Computed values

HSE06+SOC predicts that electrons as charge carriers in Sr2ScGaS5 in Cmc21 has an absolute Seebeck coefficient S(T = 600 K) at doping level N = 1e+18 cm⁻³ of -565 μV K⁻¹, an absolute Seebeck coefficient S(T = 600 K) at doping level N = 1e+19 cm⁻³ of -369 μV K⁻¹, an absolute Seebeck coefficient S(T = 600 K) at doping level N = 1e+20 cm⁻³ of -190 μV K⁻¹ and an absolute Seebeck coefficient S(T = 600 K) at doping level N = 1e+21 cm⁻³ of -53 μV K⁻¹.